Calculated properties

VASP (HSE06, coarse mesh) predicts that GaIn3As4 at +1.2% strain has a B_rad of 0.524 10⁻¹⁰ cm³/s, a base-10 logarithm of the direct hole Auger coefficient of -27.43 cm⁶/s and an energy of the lowest X or L valley above the Γ valley of 0.666 eV.
VASP (HSE06, coarse mesh) gives the structure with chemical formula InSb a B_rad of 0.361 10⁻¹⁰ cm³/s, a base-10 logarithm of the direct hole Auger coefficient of -26.22 cm⁶/s and an energy of the lowest X or L valley above the Γ valley of 0.697 eV.